Simulation summary

| formula | space group | method | result |
|---|---|---|---|
| perovskite potassium zinc fluoride | Pm-3m | PET-OMat-S (machine-learned potential) | cell volume (Z = 1) 70.47 Å³; volume per atom 14.09 Å³ |
| Hf2NbAlC4 | Pmmm | r2SCAN+SOC | unit cell volume 92.67 Å³; number of formula units Z 1 |
| Sr16Cr7VSb8O48 | I4/m | r2SCAN+U | unit-cell volume 1963 Å³; number of atoms in the cell 160 |
| Bi2CoFeO6 | Cm | r2SCAN+U | unit-cell volume 267.0 Å³; number of formula units Z 2 |
| MgPdF4 | Cmmm | DFT (PBE) | unit cell volume 155.7 Å³; number of formula units Z 2 |
| fcc nickel | - | DFT (PBE) | conventional cell volume 43.48 Å³; number of atoms in the cell 4; volume per atom 10.87 Å³ |
| antiperovskite Ca3SnO | - | hybrid DFT (HSE06) | cell volume (5 atoms) 112.9 Å³ |
| Rb7Mo3O13 | P-1 | r2SCAN+U | volume of the unit cell (46 atoms) 976.1 Å³; volume per atom 21.22 Å³ |
| SiC | P-6m2 | PBE+D4 | conventional cell volume 17.64 Å³; number of formula units Z 1 |
| Cu2CdGeSTe3 | Cm | DFT (r2SCAN) | unit cell volume 419.6 Å³; number of formula units Z 2; volume per atom 26.22 Å³ |
| Cs3Cu8Se6 | C2/m | r2SCAN+rVV10 | volume of the conventional unit cell 744.6 Å³; number of atoms in the cell 34 |
| α-tellurium dioxide | P4_12_12 | DFT (r2SCAN) | cell volume (12 atoms) 179.3 Å³ |
| CuAlOTe | P4/nmm | DFT (r2SCAN) | unit cell volume (8 atoms) 124.0 Å³ |
| platinum tetrafluoride | I4_1md | DFT (PBEsol) | conventional cell volume (Z = 4) 259.1 Å³; volume per atom 12.95 Å³ |
| Zr2SnO6 | P321 | r2SCAN+rVV10 | cell volume (Z = 3) 334.0 Å³ |
| Pb3Sn3Se4Te2 | C2/m | PET-OMAD-S (machine-learned potential) | unit-cell volume 697.8 Å³; number of formula units Z 2; volume per atom 29.07 Å³ |